[DFT-r2SCAN] MnAlB (Cmcm): K0 = 128 GPa
[DFT-r2SCAN] Ti2Mn2Ir2GaAl (No. 21): K0 = 168 GPa
[PET-OMat-S (machine-learned potential)] BaPdPb3 (No. 107): K0 = 43 GPa
[DFT-r2SCAN] Ti2Ni-type Hf2Pt: K0 = 161 GPa
[DFT-r2SCAN] Sc3Re2Ge3 (No. 193): K0 = 153 GPa
[DFT-r2SCAN] TmAu2 (No. 139): K0 = 118 GPa
[DFT-PBEsol] Sr4Zn (I4/mmm): K0 = 17 GPa
[PET-MAD-S 1.6 (machine-learned potential)] K2AuAs (No. 63): K0 = 23 GPa
[DFT-r2SCAN] ternary skutterudite Ge3Ir2Se3 (R-3): K0 = 120 GPa
[DFT-r2SCAN] Mg2Pd (No. 227): K0 = 75 GPa
[DFT-r2SCAN] YRh2Ga2 (No. 129): K0 = 137 GPa
[SevenNet-l3i5 (machine-learned potential)] ZrPt6Ag (No. 65), ordered Cmmm structure: K0 = 215 GPa
[DFT-r2SCAN] Co4NiIr3 (C2/m): K0 = 237 GPa
[HSEsol] TiVW2 (No. 216): K0 = 247 GPa
[DFT-r2SCAN] Ti24N31 (No. 12): K0 = 158 GPa
[PET-OMat-S (machine-learned potential)] Ga5P4As (R3m): K0 = 72 GPa
[PET-OMat-S (machine-learned potential)] In2Al3As3Sb2 (No. 44): K0 = 52 GPa
[r2SCAN+rVV10] Sr4InS5 (I4): K0 = 54 GPa
[DFT-r2SCAN] ZrMn2Pd3 (No. 164): K0 = 143 GPa
[DFT-r2SCAN] FeCoGe4 (No. 65): K0 = 118 GPa
[DFT-r2SCAN] β-Y2Si2O7 (No. 12): K0 = 149 GPa; vs lab value: Y2Si2O7 (γ, P21/c): bulk modulus 112 GPa (ceramic)
[PET-MAD-S 1.6 (machine-learned potential)] Au2SnBi (Cm): K0 = 73 GPa
[r2SCAN+U] HgCr2O4 (Fd-3m): K0 = 180 GPa
[DFT-r2SCAN] K2Ni9B6 (No. 167): K0 = 146 GPa
[DFT-r2SCAN] Sc2CuSi2 (No. 12): K0 = 115 GPa
[DFT-r2SCAN] WCrRh6 (No. 187): K0 = 273 GPa
[DFT-r2SCAN] Sc2GeAs (Cmcm): K0 = 92 GPa
[PET-OMat-S (machine-learned potential)] NiPd2Zn (No. 225): K0 = 157 GPa
[DFT-HSE06] Ba3PtAu2P3 (No. 155): K0 = 69 GPa
[DFT-r2SCAN] CeCmO4 (P4/nmm): K0 = 178 GPa
[DFT-r2SCAN] CaCuP2O7 (No. 2): K0 = 86 GPa
[DFT-PBEsol] PbB2S4 (I422): K0 = 52 GPa